Calculated properties

Compound & Space group & Theory & Result \\
\hline
Ti3Ta3C4N2 & P4mm & HISS & cell volume V (12 atoms) 122.9 Å³ \\
SrPoS3 & Pna21 & r2SCAN+rVV10 & volume of the unit cell 533.2 Å³; number of formula units Z 4; volume per atom 26.66 Å³ \\
LaHg2 & P6/mmm & DFT-PBEsol & unit cell volume 75.89 Å³; number of atoms in the cell 3 \\
NaLaHfSnO6 & R3 & WC & unit cell volume (hexagonal axes) 394.7 Å³; number of formula units Z 3 \\
GeSn3S6Te2 & P3m1 & r2SCAN+D3(BJ) & cell volume 291.2 Å³; number of atoms in the cell 12 \\
MoPt2Al7 & I4/mmm & DFT-r2SCAN & unit cell volume (Z = 2) 326.0 Å³; volume per atom 16.30 Å³ \\
V2InC & P63/mmc & DFT-r2SCAN & unit cell volume (Z = 2) 105.8 Å³ \\
Cu4Al3 & R3m & DFT-PBEsol & unit-cell volume (hexagonal axes) 275.2 Å³; number of atoms in the cell 21 \\
AgAl7 & P2/m & HSEsol+SOC & volume of the unit cell 129.5 Å³; number of formula units Z 1 \\
Hf2MoPt & P4/mmm & TM & conventional cell volume 70.90 Å³; number of atoms in the cell 4 \\
NpRh2Ge2 & I4/mmm & DFT-r2SCAN & volume of the unit cell 179.5 Å³; number of formula units Z 2; volume per atom 17.95 Å³ \\
body-centered cubic tantalum metal & - & MS0 & volume of the unit cell 35.07 Å³; number of atoms in the cell 2 \\
Nd2AuP2O & C2/m & DFT-r2SCAN & unit cell volume (Z = 4) 484.6 Å³ \\
Hf3Ru4Ge4 & Immm & DFT-PBEsol & unit cell volume (Z = 2) 352.2 Å³ \\
SrBaTi2O6 & P4/mmm & DFT-PBE & cell volume V (10 atoms) 127.0 Å³ \\
Ru2ZrGe & P4/mmm & DFT-r2SCAN & unit cell volume 60.89 Å³; number of atoms in the cell 4 \\
Ti7P3 & P63mc & PET-OMat-S (machine-learned potential) & cell volume (20 atoms) 305.4 Å³ \\
Hf3PdO & Cmcm & DFT-r2SCAN & unit cell volume 328.1 Å³; number of formula units Z 4 \\
Mn2Ni2Co & Cm & DFT-PBEsol & cell volume V (10 atoms) 104.0 Å³ \\
Tl2HgSnS4 & I-42m & r2SCAN+rVV10 & unit-cell volume (16 atoms) 407.5 Å³; volume per atom 25.47 Å³ \\
A15 trimolybdenum silicide & - & DFT-HSE06 & unit cell volume 114.9 Å³; number of atoms in the cell 8; volume per atom 14.37 Å³ \\
HgSnP2Se6 & P21 & r2SCANh & volume of the conventional unit cell (20 atoms) 555.2 Å³ \\
MnV2Mo & Immm & DFT-r2SCAN & unit cell volume 104.7 Å³; number of atoms in the cell 8; volume per atom 13.09 Å³ \\
BaMg4Si2 & P42/mnm & r2SCAN+rVV10 & volume of the unit cell (14 atoms) 330.1 Å³ \\
Hf2Ta4Al3C3 & C2/c & DFT-r2SCAN & cell volume V (48 atoms) 715.2 Å³ \\
Al3InP4S12Se4 & P1 & DFT-r2SCAN & volume of the unit cell 583.4 Å³; number of atoms in the cell 24 \\
Ta3NbS8 & R-3m & r2SCAN+D3(BJ) & cell volume V (hexagonal axes, 36 atoms) 712.1 Å³; volume per atom 19.78 Å³ \\
Rb3CrCl6 & R-3c & r2SCAN+U+rVV10 & unit cell volume (hexagonal axes, Z = 6) 1838 Å³ \\
LiSi3N4 & Cm & DFT-r2SCAN & cell volume (Z = 4) 361.6 Å³ \\
Sr2As2O2Te2Se & C2/m & MACE-MPA-0 (machine-learned potential) & unit cell volume (Z = 2) 447.9 Å³ \\
GaAlAsSb & Pmm2 & DFT-PBEsol & cell volume 103.2 Å³; number of formula units Z 1 \\
C14H13N3O7 & P-1 & r2SCAN+rVV10 & cell volume V (74 atoms) 680.1 Å³ \\